r²SCAN+U predicts that La3 O7 Ti2 (Fmmm) has an energy above the convex hull of 104 meV per atom, a density of states at the Fermi energy of 0.19 per eV per atom, a γ<sub>band</sub> of 5.4 mJ/(mol K²) and a crystal density of 6.47 g/cc.

r²SCAN+rVV10 predicts that Cl6 Cu2 Na1 Pb1 (P1) has an energy above the convex hull of 39 meV per atom, a cohesive energy (E<sub>coh</sub>) of 3.24 eV/atom, a density of states at the Fermi energy of 0.14 per eV per atom, a γ<sub>band</sub> of 3.2 mJ/(mol K²), a crystal density of 4.27 g/cc and a ΔH<sub>f</sub> (incl. SOC) of -1.173 eV/atom.

DFT (r2SCAN) gives ordered Ta<sub>0.5</sub>Nb<sub>0.5</sub>Mo<sub>7</sub> (Cmmm) an energy above the convex hull of 1 meV per atom, a cohesive energy (E<sub>coh</sub>) of 5.89 eV/atom, a density of states at the Fermi energy of 0.48 per eV per atom, a γ<sub>band</sub> of 9.04 mJ/(mol K²), a crystal density of 10.56 g/cc and a ΔH<sub>f</sub> (incl. SOC) of -0.060 eV/atom.

r²SCAN+rVV10 gives Bi2 Sn1 Sr2 (P4/mbm) an energy above the convex hull of 86 meV per atom, a cohesive energy (E<sub>coh</sub>) of 3.22 eV/atom, a density of states at the Fermi energy of 0.56 per eV per atom, a γ<sub>band</sub> of 6.55 mJ/(mol K²), a crystal density of 6.92 g/cc and a ΔH<sub>f</sub> (incl. SOC) of -0.732 eV/atom.

DFT (r2SCAN) predicts that Gd4 N3 O1 (Cmmm) has an energy above the convex hull of 0.0 meV per atom, a cohesive energy (E<sub>coh</sub>) of 6.32 eV/atom, a density of states at the Fermi energy of 0.16 per eV per atom, a γ<sub>band</sub> of 3.04 mJ/(mol K²) and a crystal density of 9.43 g/cc.

DFT (r2SCAN) predicts that Ca3 Sn4 Zn2 (C2/m) has an energy above the convex hull of 36 meV per atom, a cohesive energy (E<sub>coh</sub>) of 3.01 eV/atom, a density of states at the Fermi energy of 0.18 per eV per atom, a γ<sub>band</sub> of 3.78 mJ/(mol K²), a crystal density of 5.22 g/cc and a ΔH<sub>f</sub> (incl. SOC) of -0.541 eV/atom.

r²SCAN+rVV10 gives tin ditelluride (SnTe<sub>2</sub>) (P2<sub>1</sub>/m) an energy above the convex hull of 48 meV per atom, a cohesive energy (E<sub>coh</sub>) of 2.97 eV/atom, a density of states at the Fermi energy of 0.20 per eV per atom, a γ<sub>band</sub> of 1.38 mJ/(mol K²), a crystal density of 6.42 g/cc and a ΔH<sub>f</sub> (incl. SOC) of -0.145 eV/atom.

PET-OMAD-S (machine-learned potential) gives Al5P3As2 (Imm2) a min. optical phonon freq. at Γ (imag. as negative) of 75.81 1/cm, a coefficient of linear expansion at 300 K averaged over the three principal axes of 2.855 10⁻⁶/K, a mean Gruneisen parameter ⟨γ⟩ (300 K) of 0.398, a heat capacity at 300 K under constant pressure of 213.3 J/(mol K) and an entropy at 298.15 K of 246.4 J/(mol K).

PBEsol+DMFT gives a freestanding sheet of Pt1 S6 V2 (C2/m) (2-layer) a Sommerfeld coefficient γ of 4.752 mJ/(mol K²).

PBEsol+DMFT predicts that Ga1 Ni4 V1 (P-1) has a Sommerfeld coefficient γ of 13.668 mJ/(mol K²).

PBEsol+DMFT predicts that Hf1 Nb2 O8 Ta1 (C2/m) has a Sommerfeld coefficient γ of 23.62 mJ/(mol K²).

PBEsol+DMFT gives a (010)-oriented Pd2 Ta1 surface (Immm) (5.8 Å thin film) a Sommerfeld coefficient γ of 7.323 mJ/(mol K²).

PBEsol+DMFT predicts that Pd2Se3 (R-3m) has a Sommerfeld coefficient γ of 6.770 mJ/(mol K²).

DFT (r2SCAN) gives Cu1 Sc1 Zn4 (Pmma) an energy above the convex hull of 47 meV per atom, a cohesive energy (E<sub>coh</sub>) of 2.54 eV/atom, a density of states at the Fermi energy of 0.43 per eV per atom, a γ<sub>band</sub> of 6.00 mJ/(mol K²) and a crystal density of 6.71 g/cc.

DFT (r2SCAN) gives Co1 Nb1 Pt2 (P4/mmm) an energy above the convex hull of 111 meV per atom, a cohesive energy (E<sub>coh</sub>) of 6.10 eV/atom, a density of states at the Fermi energy of 0.50 per eV per atom, a γ<sub>band</sub> of 4.72 mJ/(mol K²), a crystal density of 15.38 g/cc and a ΔH<sub>f</sub> (incl. SOC) of -0.462 eV/atom.

PBEsol+DMFT predicts that Mo2 Ni1 Ru1 Si2 (Ima2) has a Sommerfeld coefficient γ of 17.982 mJ/(mol K²).

DFT (r2SCAN) gives Ag1 La1 Mg2 (Cmcm) an energy above the convex hull of 0.0 meV per atom, a cohesive energy (E<sub>coh</sub>) of 2.79 eV/atom, a density of states at the Fermi energy of 0.58 per eV per atom, a γ<sub>band</sub> of 5.48 mJ/(mol K²) and a crystal density of 4.84 g/cc.

DFT (r2SCAN) predicts that Ag1 Mg2 Pd6 (P4<sub>2</sub>/mnm) has an energy above the convex hull of 12 meV per atom, a cohesive energy (E<sub>coh</sub>) of 3.85 eV/atom, a density of states at the Fermi energy of 0.38 per eV per atom, a γ<sub>band</sub> of 8.19 mJ/(mol K²) and a crystal density of 9.50 g/cc.

r²SCAN+rVV10 gives Se4 Sn1 Te1 (P2/m) a vibrational entropy S<sub>vib</sub> at T = 50 K of 39.6 J/(mol K), a vibrational entropy S<sub>vib</sub> at T = 100 K of 102.0 J/(mol K), a vibrational entropy S<sub>vib</sub> at T = 200 K of 191.4 J/(mol K), a vibrational entropy S<sub>vib</sub> at T = 298 K of 247.8 J/(mol K), a vibrational entropy S<sub>vib</sub> at T = 600 K of 350.4 J/(mol K) and a vibrational entropy S<sub>vib</sub> at T = 1000 K of 426.6 J/(mol K).

PBEsol+DMFT predicts that a freestanding sheet of titanium monotelluride (TiTe) (P4/nmm) (1L) has a Sommerfeld coefficient γ of 6.134 mJ/(mol K²).

DFT (r2SCAN) gives Nb5 Ta2 W1 (I4/mmm) an energy above the convex hull of 20 meV per atom, a cohesive energy (E<sub>coh</sub>) of 7.01 eV/atom, a density of states at the Fermi energy of 1.18 per eV per atom, a γ<sub>band</sub> of 22.24 mJ/(mol K²), a crystal density of 11.85 g/cc and a ΔH<sub>f</sub> (incl. SOC) of -0.008 eV/atom.

DFT (r2SCAN) predicts that Ag1 Au2 Ca5 (I4/mcm) has an energy above the convex hull of 0.0 meV per atom, a cohesive energy (E<sub>coh</sub>) of 3.09 eV/atom, a density of states at the Fermi energy of 0.59 per eV per atom, a γ<sub>band</sub> of 11.04 mJ/(mol K²), a crystal density of 5.10 g/cc and a ΔH<sub>f</sub> (incl. SOC) of -0.579 eV/atom.

DFT (r2SCAN) gives Pt3 Sn1 Y1 (I4mm) an energy above the convex hull of 118 meV per atom, a cohesive energy (E<sub>coh</sub>) of 5.74 eV/atom, a density of states at the Fermi energy of 0.47 per eV per atom, a γ<sub>band</sub> of 5.55 mJ/(mol K²), a crystal density of 13.04 g/cc and a ΔH<sub>f</sub> (incl. SOC) of -0.827 eV/atom.

DFT (r2SCAN) gives Rh1 Ru1 Sb1 Ti1 (I-4m2) an energy above the convex hull of 104 meV per atom, a cohesive energy (E<sub>coh</sub>) of 5.34 eV/atom, a density of states at the Fermi energy of 0.19 per eV per atom, a γ<sub>band</sub> of 1.84 mJ/(mol K²), a crystal density of 10.03 g/cc and a ΔH<sub>f</sub> (incl. SOC) of -0.597 eV/atom.